Calculations on AgPd2Te4 in P2/m with r²SCAN+rVV10 yield an electrons per atom (filled shells, Te 5p) of 4.2 and a band centre from the Fermi level (filled shells, Te 5p) of -3.44 eV.

With r²SCAN+U+rVV10, we obtain for F$_3$H$_2$O$_2$PbV in P$\bar{1}$ an electrons per atom (filled shells, O 2p) of 5.0, a band centre from the valence band top (filled shells, O 2p) of -4.64 eV, an electrons per atom (filled shells, H 1s) of 0.3, a band centre from the valence band top (filled shells, H 1s) of -7.59 eV, an electrons per atom (filled shells, F 2p) of 5.6 and a band centre from the valence band top (filled shells, F 2p) of -4.78 eV.